| compound | symmetry | system | method | result |
|---|---|---|---|---|
| LaNi4B (lanthanum nickel boride) | No. 162 | B-site P (P_B), 1 in 6 | BEEF-vdW | density of states within about 0.4 eV of the Fermi level 0.617 states/eV per atom |
| SrRhPdSi2 (strontium rhodium palladium silicide) | No. 119 | - | r²SCAN | reflectance (450 nm) 32 %; reflectance (550 nm) 46 %; reflectance (633 nm) 54 %; reflectance (650 nm) 56 % |
| AgAu5Sb6 (silver gold antimonide) | No. 12 | - | r²SCAN | permittivity at 633 nm (ε1) -23; permittivity at 633 nm (ε2) 17 |
| ZnSeO4 | No. 63 | negative charge carriers (e⁻) | r²SCAN+SOC | Seebeck coefficient at 600 K (doping 1e+18 per cm³) -464 μV/K; Seebeck coefficient at 600 K (doping 1e+19 per cm³) -270 μV/K; Seebeck coefficient at 600 K (doping 1e+20 per cm³) -104 μV/K |